Li3TeS3Br (R3m); hybrid DFT (HSE06); calculated E_gap 3.10 eV
BeY3CrS7 (P63), neutral S interstitial, 24-atom cell; PBEsol+DMFT (remark: not the ground state); maximum dynamically screened moment of a d shell in the paramagnetic state 3.001 Bohr magnetons; largest instantaneous d-electron local moment 3.239 Bohr magnetons
R-3m TlSbTe2(0001)/Pmn21 Ag3AsS4(010) junction; r2SCAN+rVV10 with HSE06 band edges; VBO (film − the substrate) 1.66 eV
NiCu (P-6m2); DFT (r2SCAN); electric field gradient (EFG) Vzz at nickel nuclei -4.94 ×10²¹ V/m²; asymmetry parameter of the electric field gradient at Ni 0.00; size of the Ni NMR quadrupolar coupling CQ 19.4 MHz; highest ν_NQR(Ni) 9.68 MHz; electric field gradient (EFG) Vzz at copper nuclei -0.67 ×10²¹ V/m²; asymmetry parameter of the electric field gradient at Cu 0.00
P42/n Zr3Si(100)/P42/n Zr3Ge(100); r2SCAN+rVV10; work of interfacial separation 4.37 J/m2; minimum distance across the interface d_min 2.75 Å; contact potential difference 0.301 eV
Fe2Ba2OSe2F2 (I4/mmm); DFT (r2SCAN); formation energy -2.30 eV atom⁻¹
Cs2SiOSe2 (C2/m); r2SCAN+rVV10; ΔE_hull 70 meV atom⁻¹; cohesive energy Ec 4.11 eV atom⁻¹; theoretical density 3.97 g cm⁻³
indium monofluoride (P63/m); r2SCAN+rVV10 shifted to the HSE06 gap; calculated onset–gap separation (E_onset − E_gap) 0.61 eV; direct absorption edge (α = 10 μm⁻¹) 2.02 eV; ideal solar cell efficiency η (thickness L = 0.5 μm, direct absorption) 14.5 %
neodymium hexaboride (Pm-3m); DFT (r2SCAN); compression modulus 182 GPa; vs experiment: bulk modulus 205 GPa (200 K, from elastic constants)
Rh2MnTe2Se2 (C2/m); DFT (r2SCAN); rms atomic displacement of manganese per Cartesian direction at 298 K 0.111 Å; rms atomic displacement of rhodium per Cartesian direction at 298 K 0.079 Å; rms atomic displacement of tellurium per Cartesian direction at 298 K 0.083 Å; rms atomic displacement of selenium per Cartesian direction at 298 K 0.087 Å
cupric oxide (P42/mmc), +2.4% [001] uniaxial strain, lateral dimensions fixed; DFT (PBEsol); phonon-limited in-plane resistivity ρab at room temperature 42.84 micro-ohm cm; phonon-limited electrical resistivity ρc at room temperature 20.94 micro-ohm cm; λ 0.385; electron MFP at room temperature 4.007 nm
Cd2K3SbO6 (C2/m), V_{K} defect, 4g (0, 0.32, 0); r2SCAN with HSE06 band edges (remark: further charges may be stable); (−1/0) acceptor level above the valence band 0.86 eV; (−1/0) acceptor level below the conduction band 2.47 eV
Ni2CrB4 (Immm); DFT (r2SCAN); reflectivity for light of wavelength 450 nm 48 %; reflectivity for light of wavelength 550 nm 51 %; reflectivity for light of wavelength 633 nm 52 %; reflectivity for light of wavelength 650 nm 52 %
PuCeH2Cl4 (P-6m2); r2SCAN+rVV10 shifted to the HSE06 gap; direct absorption edge (α = 1 μm⁻¹) 3.77 eV; calculated onset–gap separation (E_onset − E_gap) 0.41 eV; direct absorption edge (α = 10 μm⁻¹) 4.03 eV; α at 589 nm (direct transitions only) 0.00 per μm; ideal solar cell efficiency η (thickness L = 0.5 μm, direct absorption) 0.4 %
Rb3CoAg2H9 (R-3m); DFT (r2SCAN); Im ε_inter at ħω = 3 eV 4.4; Im ε_inter at ħω = 5 eV 2.4
C15H10F3N5O2 (P-1); r2SCAN+rVV10 shifted to the HSE06 gap; long-wavelength limit of the optical refractive index n∞ 1.84; electronic part of the relative permittivity (εel) 3.38; RI at 589 nm 1.96; Δn(λ → ∞) 0.352; birefringence (λ = 589 nm) 0.487; direct absorption edge (α = 1 μm⁻¹) 2.49 eV
RuKRbBr6 (C2); r2SCAN+rVV10; electron effective mass along the b axis 16 m0; effective mass mn* for electrons 7° away from the c axis 26 m0; effective electron mass at 7° to the a* axis 37 m0
GaRu5Hf4 (P4/mmm); DFT (r2SCAN); resistivity × MFP, worst axis 34.8 ×10⁻¹⁶ Ω m²
TaRu2 (Pnma); DFT (r2SCAN); shear modulus μ 120 GPa; elastic modulus 314 GPa
TiLaTeO6 (P312); DFT (r2SCAN); electric field gradient (EFG) Vzz at lanthanum nuclei -5.66 ×10²¹ V/m²; asymmetry parameter of the electric field gradient at La 0.00; size of the La NMR quadrupolar coupling CQ 28.2 MHz; highest ν_NQR(La) 6.04 MHz; electric field gradient (EFG) Vzz at titanium nuclei 1.00 ×10²¹ V/m²; asymmetry parameter of the electric field gradient at Ti 0.00
LaYTl2S4 (P2/m), As substituting for S (next to 2 La, 3 Tl and 1 Y), 1 in 16; DFT (LDA) (remark: doubtful: the moment doesn't fit the electron count, so bands are partly filled on this k-mesh); total spin magnetic moment of the cell 0.565 Bohr magnetons; highest spin moment of any atom 0.223 Bohr magnetons
N2Te3O2 (C2/c); rev-vdW-DF2 (remark: doubtful); electronic DOS in a window of about ±0.4 eV centered on the Fermi energy 0.179 states/eV per atom
magnesium metasilicate (Pbca), P_{Si} defect, 8c lattice site at (0.05, 0.73, 0.66) in reduced coordinates; r2SCAN with HSE06 band edges; (0/+1) donor level above the valence band 5.15 eV; (0/+1) donor level below the conduction band 1.62 eV
VCu2KS4 (Ama2); DFT (r2SCAN); powder d_eff 9.58 pm/V; maximum SHG coefficient d for parallel pump and harmonic polarizations 16.3 pm/V; Miller's rule coefficient Δ 0.099 pm/V
Ga2Zn5Ti4 (P2/m); DFT (r2SCAN); DOS(EF) 0.49 per eV per atom
ZnPd15Fe4 (P4/mmm); DFT (r2SCAN); Fe 3d partial density of states at the Fermi level per eV per Fe atom 0.35; Pd 4d partial density of states at the Fermi level per eV per Pd atom 0.58; Zn 3d partial density of states at the Fermi level per eV per Zn atom 0.012
PtRhYSi2(100) surface (P4/nmm), top layer PtRhYSi2, then PtRhYSi2; DFT (r2SCAN); γ_surf 1.75 J/m2
AgBSe2 (C2/c), holes; HSE06 + SOC; Seebeck coefficient (1e+18 cm⁻³ doping, 300 K) 520 uV/K; Seebeck coefficient (1e+19 cm⁻³ doping, 300 K) 325 uV/K; Seebeck coefficient (1e+20 cm⁻³ doping, 300 K) 150 uV/K; Seebeck coefficient (1e+21 cm⁻³ doping, 300 K) 34 uV/K
V1.5Cr1.5S4 (C2/m), disordered solid solution; DFT (r2SCAN); mean separation between nearest-neighbor vanadium and sulfur atoms 2.46 Å; mean separation between nearest-neighbor chromium and sulfur atoms 2.43 Å
Cs2AgCdF6 (I4/mmm); DFT (r2SCAN); electric field gradient (EFG) Vzz at cadmium nuclei -10.1 ×10²¹ V/m²; asymmetry parameter of the electric field gradient at Cd 0.00
CaCoN (P4/mmm); DFT (r2SCAN); mean Co spin moment together with the spin it induces in its surroundings 1.28 Bohr magnetons
In2Ba3Sb4 (C2/m); r2SCAN+rVV10; electric field gradient (EFG) Vzz at indium nuclei -7.46 ×10²¹ V/m²; asymmetry parameter of the electric field gradient at In 0.21; size of the In NMR quadrupolar coupling CQ 139 MHz; highest ν_NQR(In) 23.1 MHz